compound, space group, theory, remark, result
GaAl2Sb2As, P3m1, PBE, -, cell volume V 167.1 Å³; number of atoms in the cell 6; volume per atom 27.85 Å³
BaPbSn2O6, Pmm2, r2SCAN, -, cell volume V 139.7 Å³; number of atoms in the cell 10; volume per atom 13.97 Å³
NaBeAs, P63/mmc, r²SCAN+D3(BJ), -, cell volume V (6 atoms) 108.7 Å³
AgAsO2, "C2, #5", PBEsol, -, cell volume V 259.4 Å³; number of formula units Z 4
Na2O2, P-62m, PBE, -, cell volume V (12 atoms) 153.8 Å³
spinel CdGa2O4, "Fd-3m, #227", PBE, -, cell volume V 667.0 Å³; number of atoms in the cell 56
CaZn4Pd, Cmmm, PBE, -, cell volume V 214.0 Å³; number of atoms in the cell 12; volume per atom 17.83 Å³
MoPd3Se8, "R-3, #148", r2SCAN, -, "cell volume V (hexagonal axes, 36 atoms) 714.7 Å³; volume per atom 19.85 Å³"
Ge4Si3C, "Pm, #6", GFN1-xTB (tight binding), doubtful: it relaxed to a cell whose proportions differ from the given one's by over 8%, cell volume V 163.9 Å³; number of atoms in the cell 8
Ca2MnGe3, "Pnnm, #58", PBE, -, cell volume V (24 atoms) 522.0 Å³; volume per atom 21.75 Å³
MnRu2As, "Fm-3m, #225", PBEsol, -, cell volume V 211.5 Å³; number of atoms in the cell 16
SnSSe, "P6_3mc, #186", rev-vdW-DF2, -, cell volume V 145.7 Å³; number of atoms in the cell 6